When tetragonal TaCaNO₂ (P4/mmm) is calculated with SevenNet-l3i5 (machine-learned potential), the conventional cell volume is 65.41 Å³, the number of formula units Z is 1 and the volume per atom is 13.08 Å³.
We ran r2SCAN on hexagonal silver zinc phosphate (P6₃) and found that its conventional cell volume is 737.0 Å³, its number of formula units Z is 8 and its volume per atom is 13.16 Å³.